r²SCAN+rVV10 gives Al4MnSe8Zn (P-4) a largest atomic moment of 4.27 μB, a magnetisation of 0.00 T and a lead of parallel spins over the best other order of -5 meV per magnetic atom.